Simulation summary

Calculations on the 151Eu Mössbauer spectrum of Eu5O4(SeO3)2Br3 (C2/m) with DFT (r2SCAN) yield an average Mössbauer isomer shift (IS) referenced to EuF3 of 0.5 mm/s.